Compound  Symmetry  Method  Colour CIELAB (L*)  Colour CIELAB (a*)  Colour CIELAB (b*)  Colour CIELAB (C*)
Y2Cu6Zn  P-3m1  DFT (r2SCAN)  84  1  9  9
Ca2Rh5AgSi2  P4/mbm, #127  DFT (r2SCAN)  80  -1  10  10
La2Pd4CuSb3  P-4m2, #115  DFT (r2SCAN)  74  -4  6  7
YPd5Ag2  I4/mmm  DFT (r2SCAN)  80  -1  5  5
SrNi2AsP  I4mm  DFT (r2SCAN)  70  6  14  15
Sc2Nb  C2/m  DFT (r2SCAN)  82  -1  2  3
Ca2RhCu2  Immm  DFT (r2SCAN)  79  -1  3  3
Nb6GaSb  Pm-3, #200  DFT (r2SCAN)  79  3  0.00  3
AuZn2  Cmcm  DFT (r2SCAN)  85  3  2  3
Cu8ZnAl4  Pmm2  DFT (r2SCAN)  85  3  2  4
Sc6RuGe2  P-62m  DFT (r2SCAN)  73  -3  -3  4
Y2Ni4RhGe3  P-4m2, #115  DFT (r2SCAN)  79  1  7  7
Y6BiAs2P3  C2/m  DFT (r2SCAN)  66  1  1  1
Cs2In7Bi  P-4m2, #115  DFT (r2SCAN)  78  4  4  5
HfZrRuIr  F-43m, #216  DFT (r2SCAN)  73  0.00  1  1
Hf2Mo3Si4  P2_1/c, #14  DFT (r2SCAN)  76  2  3  4
V3Cr2Fe  P4/mmm, #123  DFT (r2SCAN)  78  1  -4  4
FrInBi2  C2/c, #15  r²SCAN+rVV10  72  -3  -3  4
La3Ni3Bi  P6_3/m, #176  DFT (r2SCAN)  76  0.00  2  2
V2MoRu3  P4/mmm, #123  DFT (r2SCAN)  84  0.00  0.00  0.00
ScTaRh6  Fm-3m, #225  DFT (r2SCAN)  80  1  -2  2
NiSn  Pbam, #55  DFT (r2SCAN)  76  2  8  8
SrCu2Ga  P6_3/mmc, #194  DFT (r2SCAN)  80  1  2  2
YMg2Rh4Sn  R-3m  DFT (r2SCAN)  77  -3  4  5
VMnGa  P6_3/mmc, #194  DFT (r2SCAN)  77  -1  5  5
La6SiSe3S2  C2/m, #12  r²SCAN+rVV10  55  3  2  4
Rh3GaB  P6_3/mmc, #194  DFT (r2SCAN)  81  -1  8  8
Nb6RhSb  Pm-3, #200  DFT (r2SCAN)  85  1  4  4
CeNi3  P6_3/mmc, #194  DFT (r2SCAN)  83  0.00  3  3
Sr2Ca6RhAg  Fm-3m, #225  DFT (r2SCAN)  81  -3  8  8
Y2Rh2In  C2/c, #15  DFT (r2SCAN)  76  1  -1  1
VMo2Cr  F-43m  DFT (r2SCAN)  82  3  1  3